First-principles data

At the r²SCAN+rVV10 level, H2SO4 in C2/c shows a quadrupole coupling size (S) of 9.06 MHz and a highest NQR line (S) of 4.83 MHz. At the r2SCAN level, HfTiMoAl in P4mm shows a quadrupole coupling size (Ti) of 4.11 MHz, a highest NQR line (Ti) of 0.881 MHz, a field gradient Vzz (Mo) of 7.54 ×10²¹ V/m², a field gradient's asymmetry (Mo) of 0.00, a quadrupole coupling size (Mo) of 4.01 MHz and a highest NQR line (Mo) of 1.20 MHz. According to r²SCAN+rVV10, Sr4AsS2 in Cmcm has a quadrupole coupling size (S) of 0.762 MHz and a highest NQR line (S) of 0.399 MHz. According to r2SCAN, HfCoGa in P-62m has a quadrupole coupling size (Ga) of 17.4 MHz and a highest NQR line (Ga) of 8.87 MHz. At the r2SCAN level, CsRbAgF4 in Cmcm shows a quadrupole coupling size (Rb) of 3.93 MHz, a highest NQR line (Rb) of 1.97 MHz, a field gradient Vzz (Ag) of 6.67 ×10²¹ V/m² and a field gradient's asymmetry (Ag) of 0.00. At the r2SCAN level, Nb2Mn3Ru in C2/m shows a quadrupole coupling size (Ru) of 12.7 MHz and a highest NQR line (Ru) of 3.78 MHz. According to r2SCAN, ThPt2B2C in I4/mmm has a quadrupole coupling size (B) of 1.69 MHz, a highest NQR line (B) of 0.847 MHz and a field gradient's asymmetry (C) of 0.00. At the r2SCAN level, Zr2Ni2In in P42/mnm shows a quadrupole coupling size (In) of 212 MHz and a highest NQR line (In) of 35.3 MHz. According to r2SCAN, HfZr5In2 in Pbam has a quadrupole coupling size (In) of 10.0 MHz and a highest NQR line (In) of 1.67 MHz. At the r2SCAN level, Cu2MgTiSe4 in I-42m shows a quadrupole coupling size (Mg) of 1.92 MHz, a highest NQR line (Mg) of 0.576 MHz, a field gradient Vzz (Ti) of -0.107 ×10²¹ V/m², a field gradient's asymmetry (Ti) of 0.00, a quadrupole coupling size (Ti) of 0.637 MHz and a highest NQR line (Ti) of 0.136 MHz. According to r²SCAN+U, cobaltaustinite (CaCo(AsO4)(OH)) has a quadrupole coupling size (Co) of 99.4 MHz, a highest NQR line (Co) of 20.7 MHz, a field gradient Vzz (H) of 3.53 ×10²¹ V/m², a field gradient's asymmetry (H) of 0.01, a quadrupole coupling size (H) of 0.244 MHz and a highest NQR line (H) of 0.184 MHz. According to r2SCAN, Ti2MoS4 in C2/m has a quadrupole coupling size (Mo) of 3.92 MHz and a highest NQR line (Mo) of 1.10 MHz. At the r2SCAN level, Zr2TiNbO in P4/mmm shows a quadrupole coupling size (Ti) of 19.8 MHz, a highest NQR line (Ti) of 4.25 MHz, a field gradient Vzz (Nb) of 1.79 ×10²¹ V/m², a field gradient's asymmetry (Nb) of 0.00, a quadrupole coupling size (Nb) of 13.9 MHz and a highest NQR line (Nb) of 2.31 MHz. According to r²SCAN+rVV10, CeHICl in P63mc has a quadrupole coupling size (I) of 113 MHz, a highest NQR line (I) of 34.0 MHz, a field gradient Vzz (Cl) of -0.23 ×10²¹ V/m², a field gradient's asymmetry (Cl) of 0.76, a quadrupole coupling size (Cl) of 0.457 MHz and a highest NQR line (Cl) of 0.250 MHz. At the r2SCAN level, La2MnNi3As4 in P-4m2 shows a quadrupole coupling size (Mn) of 2.69 MHz and a highest NQR line (Mn) of 0.808 MHz. According to r2SCAN, BaCu2Sb2 in C2/m has a quadrupole coupling size (Cu) of 9.11 MHz, a highest NQR line (Cu) of 4.56 MHz, a field gradient Vzz (Sb) of 26.1 ×10²¹ V/m², a field gradient's asymmetry (Sb) of 0.24, a quadrupole coupling size (Sb) of 342 MHz and a highest NQR line (Sb) of 102 MHz. According to r²SCAN+U, CaMgCrO4F in C2/c has a quadrupole coupling size (Mg) of 6.42 MHz, a highest NQR line (Mg) of 1.91 MHz, a field gradient Vzz (Cr) of -7.52 ×10²¹ V/m², a field gradient's asymmetry (Cr) of 0.21, a quadrupole coupling size (Cr) of 27.3 MHz and a highest NQR line (Cr) of 13.7 MHz. At the r2SCAN level, NiRh3As2 in Ibam shows a quadrupole coupling size (As) of 55.9 MHz and a highest NQR line (As) of 28.3 MHz. According to r2SCAN, Ba2Pd4InSb3 in P-4m2 has a quadrupole coupling size (In) of 81.5 MHz and a highest NQR line (In) of 13.6 MHz. According to r²SCAN+rVV10, In4As3S in I-42m has a quadrupole coupling size (S) of 0.556 MHz and a highest NQR line (S) of 0.278 MHz. At the r2SCAN level, RuCuZn in P4/nmm shows a quadrupole coupling size (Zn) of 1.91 MHz and a highest NQR line (Zn) of 0.572 MHz. According to r2SCAN, TlPaGeO5 in C2/c has a quadrupole coupling size (Ge) of 7.22 MHz and a highest NQR line (Ge) of 1.15 MHz. At the r2SCAN level, Ba2SrGe12O27 in C2 shows a quadrupole coupling size (Sr) of 59.0 MHz and a highest NQR line (Sr) of 9.46 MHz. At the r²SCAN+rVV10 level, CsTl2IF2 in P21/m shows a quadrupole coupling size (I) of 134 MHz, a highest NQR line (I) of 37.7 MHz, a field gradient Vzz (F) of 3.92 ×10²¹ V/m² and a field gradient's asymmetry (F) of 0.53.